Calculated properties

Task: estimate the SOGGA11 result for Cu4NiAl5 (space group P4/mmm).
Answer: unit cell volume 136.8 Å³, number of formula units Z 1 and volume per atom 13.68 Å³

Task: estimate the r2SCAN+rVV10 result for SmOAt (space group P4/nmm).
Answer: unit cell volume 155.3 Å³, number of formula units Z 2 and volume per atom 25.89 Å³

Q: What does PBEsol give for InAl2N3 (space group P6_3mc)?
A: The unit cell volume is 144.7 Å³, the number of atoms in the cell is 12 and the volume per atom is 12.06 Å³.

Task: estimate the r2SCAN+rVV10 result for Na6AtBr5 (space group C2/m).
Answer: unit cell volume 656.9 Å³ and number of formula units Z 2

Task: estimate the PBE result for Ni3CoMn4Te4 (space group P-43m).
Answer: unit cell volume (Z = 1) 213.5 Å³

Q: What does PBEsol give for MoRu2Ni (space group P4/mmm)?
A: The unit cell volume is 52.12 Å³ and the number of formula units Z is 1.

Task: estimate the r2SCAN result for V15Ru (space group Pm-3m).
Answer: unit cell volume (Z = 1) 212.5 Å³

Q: What does AM05 give for skutterudite rhodium triarsenide?
A: The unit cell volume is 602.6 Å³, the number of formula units Z is 8 and the volume per atom is 18.83 Å³.

Task: estimate the r2SCAN result for LiGaGe2N4 (space group I-4).
Answer: unit cell volume 174.6 Å³, number of formula units Z 2 and volume per atom 10.91 Å³

Q: What does LDA give for Ag2Cu3AuSn2 (space group Pm)?
A: The unit cell volume (Z = 1) is 125.1 Å³ and the volume per atom is 15.64 Å³.

Task: estimate the r2SCAN result for ZrAu3 (space group Pmmn).
Answer: unit cell volume 146.1 Å³ and number of atoms in the cell 8

Task: estimate the PET-OMat-S (machine-learned potential) result for Cr3PdN (space group Pm-3m).
Answer: unit cell volume (5 atoms) 57.97 Å³

Task: estimate the HSE06 result for titanium monosulphide (TiS) (space group P-6m2).
Answer: unit cell volume 28.96 Å³, number of formula units Z 1 and volume per atom 14.48 Å³

Q: What does PET-OMat-S (machine-learned potential) give for Ru5Si3 (space group Cmmm)?
A: The unit cell volume is 210.9 Å³ and the number of formula units Z is 2.

Task: estimate the B3LYP result for chromium germanium carbide MAX phase.
Answer: unit cell volume 102.0 Å³ and number of formula units Z 2

Task: estimate the PBE+D3(BJ) result for InB7N7P (space group Imm2).
Answer: unit cell volume 348.6 Å³ and number of formula units Z 2

Task: estimate the r2SCAN result for TiTaMo2 (space group P4mm).
Answer: unit cell volume 65.37 Å³ and number of formula units Z 1

Task: estimate the HSE06 result for CdInAlSe4 (space group I-4).
Answer: unit cell volume (14 atoms) 394.5 Å³

Task: estimate the r2SCAN+rVV10 result for PbAuInO5 (space group P3m1).
Answer: unit cell volume (8 atoms) 104.0 Å³

Task: estimate the HSE06 result for Ag3PSe4 (space group I-42m).
Answer: unit cell volume 408.0 Å³ and number of atoms in the cell 16

Q: What does r2SCAN give for HfIr7 (space group Fm-3m)?
A: The unit cell volume is 471.4 Å³ and the number of formula units Z is 4.

Q: What does LDA give for Ca2In2O5 (space group Pmm2)?
A: The unit cell volume is 135.2 Å³ and the number of formula units Z is 1.

Q: What does HSE06+D3 give for Li2ZnGe (space group F-43m)?
A: The unit cell volume is 210.7 Å³ and the number of formula units Z is 4.

Task: estimate the r2SCAN result for Ba2Y2O5 (space group P4/mmm).
Answer: unit cell volume 162.0 Å³, number of atoms in the cell 9 and volume per atom 18.00 Å³

Task: estimate the PBEsol result for ScAgTe2O8 (space group Cmmm).
Answer: unit cell volume (Z = 2) 302.0 Å³

Task: estimate the r2SCAN result for Na2CdCl4 (space group Pbam).
Answer: unit cell volume (14 atoms) 329.7 Å³ and volume per atom 23.55 Å³

Q: What does r2SCAN give for potassium tetrachromate (K2Cr4O13) (space group Pc)?
A: The unit cell volume (38 atoms) is 602.3 Å³.

Task: estimate the MACE-MPA-0 (machine-learned potential) result for CuCoS2 (space group R-3m).
Answer: unit cell volume (hexagonal axes) 192.2 Å³ and number of formula units Z 3

Q: What does r2SCAN give for HoAl2 (space group Fd-3m) (remark: not the ground state)?
A: The unit cell volume is 474.9 Å³ and the number of atoms in the cell is 24.

Q: What does HSE06 give for Li2AgSb (space group Fm-3m)?
A: The unit cell volume is 281.1 Å³ and the number of atoms in the cell is 16.

Q: What does r2SCAN+rVV10 give for KH3PO4Cl (space group P2_1)?
A: The unit cell volume (20 atoms) is 278.4 Å³ and the volume per atom is 13.92 Å³.

Q: What does MACE-MPA-0 (machine-learned potential) give for titanium(II) selenide (TiSe) (space group Pnma)?
A: The unit cell volume (Z = 4) is 141.1 Å³.